{"compound": "Hf2TaZn6", "space_group": "P6/mmm", "method": "r2SCAN meta-GGA", "states at the Fermi level [per eV per atom]": 0.56}
{"compound": "SnAl2Ti3", "space_group": "No. 65", "method": "r2SCAN meta-GGA", "states at the Fermi level [per eV per atom]": 0.54}
{"compound": "Rh5CrSc2B2", "space_group": "No. 127", "method": "r2SCAN meta-GGA", "states at the Fermi level [per eV per atom]": 0.33}
{"compound": "Hf6Pt7Al16", "space_group": "Fm-3m", "method": "r2SCAN meta-GGA", "states at the Fermi level [per eV per atom]": 0.28}
{"compound": "BiGaCa2Sb", "space_group": "No. 59", "method": "r2SCAN+rVV10", "states at the Fermi level [per eV per atom]": 0.28}
{"compound": "Ca2Pd6P", "space_group": "R-3m", "method": "r2SCAN meta-GGA", "states at the Fermi level [per eV per atom]": 0.26}
{"compound": "Au3PtLa3", "space_group": "No. 12", "method": "r2SCAN meta-GGA", "states at the Fermi level [per eV per atom]": 0.62}
{"compound": "Bi3Pt2Ba3", "space_group": "No. 63", "method": "r2SCAN+rVV10", "states at the Fermi level [per eV per atom]": 0.37}